With r2SCAN, we obtain for Y$_{2}$Ga$_{3}$ in No. 43 a field gradient Vzz (Y) of -1.11 ×10²¹ V/m² and a field gradient's asymmetry (Y) of 0.45.
Calculations on Y2Ag3BiSe6 in C2/m with r2SCAN yield a field gradient Vzz (Y) of 1.50 ×10²¹ V/m², a field gradient's asymmetry (Y) of 0.28, a field gradient Vzz (Bi) of 4.47 ×10²¹ V/m², a field gradient's asymmetry (Bi) of 0.46, a quadrupole coupling size (Bi) of 45.6 MHz and a highest NQR line (Bi) of 7.47 MHz.
Calculations on Ag$_{4}$BiF$_{7}$ in No. 12 with r²SCAN+rVV10 yield a field gradient Vzz (Bi) of 15.6 ×10²¹ V/m², a field gradient's asymmetry (Bi) of 0.79, a quadrupole coupling size (Bi) of 159 MHz and a highest NQR line (Bi) of 25.1 MHz.